First-principles data

formula & symmetry & case & theory & remark & maximum power factor divided by relaxation time at 300 K [×10¹⁰ W/(m K² s)] & maximum power factor divided by relaxation time at 600 K [×10¹⁰ W/(m K² s)] & maximum power factor divided by relaxation time at 900 K [×10¹⁰ W/(m K² s)] \\
\hline
BeSnAsP & Cc, No. 9 & holes & r2SCAN + SOC & The undoped crystal's own electrons and holes change the coefficient by 10 μV/K or more up to 10¹⁸ per cm³ at 900 K, and the second set's often at heavier doping and lower temperature too. Those values hang on the gap, and on giving electrons and holes the same relaxation time. r2SCAN usually makes a gap too narrow. HSE06 gives these bands a gap of 1.34 eV & 7.5 & 28 & 56 \\
TiRuRhGa & F$\bar{4}$3m, No. 216 & conduction electrons & HSE06 + SOC & - & 44 & 79 & 100 \\